Computed values

formula & symmetry & theory & result \\
\hline
Cs3Sr2F7 & I4/mmm & DFT (r2SCAN) & cell volume V 550.3 Å³; number of atoms in the cell 24 \\
Au2ZnSiTe4 & I-42m & PET-OMat-S (machine-learned potential) & unit cell volume 485.4 Å³; number of formula units Z 2; volume per atom 30.33 Å³ \\
Ag4 Ca1 Cd1 S4 & C2/m & DFT (LDA) & volume of the unit cell (20 atoms) 377.4 Å³; volume per atom 18.87 Å³ \\
Au2 Hf1 O5 & P1 & DFT (r2SCAN) & volume of the conventional unit cell (Z = 2) 213.1 Å³ \\
Ca2 Pd1 Zn2 & Immm & N12 & volume of the conventional unit cell 216.6 Å³; number of formula units Z 2 \\
Co4 Cu1 Nb1 & F-43m & DFT (r2SCAN) & cell volume V (Z = 4) 291.7 Å³; volume per atom 12.15 Å³ \\
Al1 Ga5 N6 & Cm & SevenNet-l3i5 (machine-learned potential) & unit-cell volume (24 atoms) 277.3 Å³ \\
Ba3 O9 Sn1 Ti2 & Pmm2 & DFT-PBE & cell volume V 208.2 Å³; number of formula units Z 1; volume per atom 13.88 Å³ \\
3R-silver indium oxide & - & DFT (r2SCAN) & cell volume V (hexagonal axes, 12 atoms) 177.7 Å³ \\
Cl6 Cs1 Li1 Tl2 & P3m1 & rev-vdW-DF2 & cell volume V 278.6 Å³; number of formula units Z 1; volume per atom 27.86 Å³ \\
Ca3TeO6 (calcium orthotellurate) & Ia-3 & DFT (r2SCAN) & unit cell volume 1118 Å³; number of formula units Z 8 \\
3C-gallium phosphide & - & MS2 & cell volume V (8 atoms) 165.7 Å³ \\
Li3Ag2HgAt6 & P31m & DFT (r2SCAN) & cell volume V 475.0 Å³; number of atoms in the cell 12; volume per atom 39.58 Å³ \\
Al6 As2 N3 P1 & Cm & PET-MAD-S 1.6 (machine-learned potential) & unit-cell volume 366.9 Å³; number of atoms in the cell 24; volume per atom 15.29 Å³ \\
In4SiP & P-3m1 & DFT (r2SCAN) & unit-cell volume 299.3 Å³; number of atoms in the cell 12 \\
Cd7Sb & P4/mmm & MACE-MPA-0 (machine-learned potential) & cell volume V (8 atoms) 188.7 Å³ \\